Calculated properties

[PBEsol] BeMg3S2Te2 (R3m, no. 160): elastic stiffness coefficient c13 = 31.91 GPa, elastic stiffness coefficient c33 = 91.61 GPa, elastic stiffness coefficient c44 = 11.68 GPa, Hill-averaged Poisson ratio = 0.345, longitudinal acoustic velocity (polycrystalline average) = 4.673 km s⁻¹, transverse sound velocity v_t of the polycrystalline aggregate = 2.275 km s⁻¹